First-principles data

compound & space group & functional & remark & result \\
\hline
Ca$_{4}$Sn$_{2}$Te$_{7}$Se & Pm, monoclinic & GGA-PBEsol & - & unit cell volume (14 atoms) 432.1 Å³; volume per atom 30.86 Å³ \\
sodium barium titanium oxide NaBaTi$_{2}$O$_{6}$ & P4/mmm, tetragonal & r²SCAN & - & cell volume (10 atoms) 121.7 Å³ \\
Sn3Pb3Si4Ge2 & Cm & HSE & - & unit-cell volume 687.6 Å³; number of formula units Z 2 \\
barium yttrium oxide BaY$_{2}$O$_{2}$ & I4/mmm, tetragonal & r²SCAN & - & volume of the unit cell 292.0 Å³; number of atoms in the cell 10; volume per atom 29.20 Å³ \\
scandium iridium oxide ScIrO$_{3}$ & R3c, rhombohedral & r²SCAN & - & cell volume (hexagonal axes) 337.5 Å³; number of formula units Z 6 \\
hafnium cobalt silicide HfCo$_{4}$Si$_{2}$ & P4$_{2}$/mnm, tetragonal & r²SCAN & - & volume of the conventional unit cell 174.2 Å³; number of formula units Z 2 \\
ZnPd2In & P4/mmm & vdW-DF-cx & - & unit-cell volume (Z = 1) 62.50 Å³; volume per atom 15.63 Å³ \\
TiSe5 & Cmcm & PET-MAD-S 1.6+D3(BJ) (machine-learned potential) & - & unit-cell volume (Z = 4) 580.6 Å³ \\
potassium aluminum telluride KAlTe$_{2}$ & I4/mcm, tetragonal & r2SCAN+rVV10 & - & unit-cell volume (Z = 4) 507.4 Å³ \\
gallium(III) sulfide & C2/c, monoclinic & r2SCAN+rVV10 & - & unit cell volume (20 atoms) 438.8 Å³ \\
magnesium lead tin selenide MgPb$_{2}$SnSe$_{4}$ & C2/m, monoclinic & r²SCAN & - & unit cell volume 428.4 Å³; number of atoms in the cell 16 \\
TlLa$_{2}$SbO$_{6}$ & P2$_{1}$/c, monoclinic & r²SCAN & - & cell volume V 329.4 Å³; number of formula units Z 2 \\
Hf$_{2}$RhPt$_{3}$ intermetallic & P4mm, tetragonal & r²SCAN & - & unit-cell volume 101.6 Å³; number of atoms in the cell 6 \\
rock salt niobium nitride & - & GGA-PBEsol & - & volume of the unit cell 83.92 Å³; number of formula units Z 4 \\
Mn$_{2}$CoMg intermetallic & F$\bar{4}$3m, cubic & MACE-MPA-0 (machine-learned potential) & not the ground state & unit-cell volume (Z = 4) 210.6 Å³ \\
SnO2 & P6222 & r²SCAN & - & cell volume V 204.5 Å³; number of formula units Z 3 \\